Computed values

When a (110)-oriented surface of Ca5InAl2 (I4/mcm) (outermost layer Al, subsurface Ca4Al2) is calculated with r2SCAN, the vacuum work function is 3.8 eV.